Simulation summary

crystal; space group; system; method; remark; result
BaPtCl6; C2/c; interstitial Ba; r2SCAN+rVV10 with HSE06 band edges; further charges may be stable; "E_ZPL (hole capture, initial charge +1) 1.49 eV; Franck–Condon relaxation energy on hole trapping by the +1 charge state 0.81 eV; mean phonon energy of the q → q + 1 hole-capture transition with q = +1 25 meV; lower-bound estimate of the Huang–Rhys parameter S for hole trapping in charge state +1 32.5; classical energy barrier for hole capture by multiphonon emission at charge +1 0.14 eV; peak photon energy emitted if hole capture by the +1 charge state is radiative 0.68 eV"
Zn3Ga2Se6; C2; -; DFT-HSE06; -; "theoretical E_g^dir 2.13 eV; theoretical band gap in the presence of spin-orbit coupling 2.03 eV; mass density 5.09 g/cm^3; formation energy with respect to competing phases 14 meV atom⁻¹"
BaZnInSn2; I-4m2; -; DFT-r2SCAN; -; V/N 29.1 Å3/atom
Zn2CdHgS3Se; Amm2; (100)-plane biaxial strain: +2.25%, cell clamped out of plane; ωB97X; -; "theoretical smallest direct gap 5.773 eV; total energy per atom referenced to zero strain 9.517 meV atom⁻¹; average in-plane stress (σ_xx + σ_yy)/2 (tensile > 0) 3.344 GPa"
ZrPd2Zn3; P6/mmm; -; DFT-r2SCAN; -; "shear elastic modulus 55.4 GPa; E 147 GPa; Poisson coefficient 0.33; mass density 8.73 g/cm^3; bulk modulus of elasticity 144 GPa; universal elastic anisotropy index 0.11"
Ta3NbV; C2/m; (010) surface, 4.5 Å film; DFT-HSE06; doubtful: it includes the strain energy of another functional's geometry; surface energy γ 2.48 J/m^2
samarium oxide bromide; P4/nmm; -; DFT-r2SCAN; -; total magnetic moment per atom 1.67 μB/atom
C15 LuRh2; Fd-3m; -; r2SCAN+D4; -; formation enthalpy -0.77 eV atom⁻¹
NH4Y(C2O4)(SO4)·H2O; P21/c; -; r2SCAN+rVV10; -; "zz component of the S electric-field-gradient tensor in its principal axis system -1.15 ×10²¹ V/m²; η_Q(S) 0.94; magnitude of e²qQ/h at the S site 1.93 MHz; highest-frequency S NQR line 1.10 MHz"
MoCrAl; I4mm; -; DFT-r2SCAN; -; formation enthalpy -0.09 eV atom⁻¹
Ir on amorphous HfO2; -; -; r2SCAN with HSE06 band edges; "a learned potential made the glass; doubtful"; p-type barrier height 3.137 eV
LaNiAgSn2; P4/nmm; -; DFT-r2SCAN; -; "zz component of the La electric-field-gradient tensor in its principal axis system 4.86 ×10²¹ V/m²; η_Q(La) 0.00; magnitude of e²qQ/h at the La site 24.2 MHz; highest-frequency La NQR line 5.19 MHz; zz component of the Ni electric-field-gradient tensor in its principal axis system -1.42 ×10²¹ V/m²; η_Q(Ni) 0.00"
BaLa2ZnO5; I4/mcm; Eu substitutional on La; DFT-HSE06; -; "(0/-) defect level above the top of the valence band 2.93 eV; (0/-) defect level below the bottom of the conduction band 1.72 eV"
Mg5Se2Te3; R3m; -; MS1; -; theoretical smallest direct gap 2.540 eV
Al(SO4)F; P-1; (010)-oriented surface; r2SCAN+rVV10; -; surface ionization potential 9.38 eV
MgYIr2Ga2; P-3m1; ε_biax = -2% in the (0001) plane; DFT-r2SCAN; -; theoretical bandgap energy 0.00 eV